Calculated properties

[r²SCAN with HSE06 band edges] pre-perovskite O3PbTi (space group I4/m), V_Pb (remark: further charges may be stable): zero-phonon energy for electron capture at a centre of charge +1 = 2.66 eV, Franck–Condon relaxation energy on electron trapping by the +1 charge state = 1.13 eV, average vibrational quantum for electron capture by a centre of charge +1 = 82 meV, HR factor S, lower limit (e⁻ capture, charge state +1) = 13.8, classical energy barrier to non-radiative electron capture by the defect in charge state +1 = 0.52 eV, emission peak energy for radiative electron capture in charge state +1 = 1.53 eV
[r²SCAN with HSE06 band edges] triclinic Ga7InO12 (space group P-1), V_O, 2i Wyckoff site with reduced coordinates (0.06, 0.27, 0.04) (remark: further charges may be stable): zero-phonon energy for hole capture at a centre of charge 0 = 2.27 eV, Franck–Condon shift for hole capture at charge 0 = 1.08 eV, avg. phonon energy (h⁺ capture at q = 0) = 44 meV, Huang–Rhys factor (lower bound) for hole capture in the 0 charge state = 24.4, ΔEb (classical, nonradiative hole capture, q = 0) = 0.33 eV, emission maximum assuming radiative hole capture by a center of charge 0 = 1.19 eV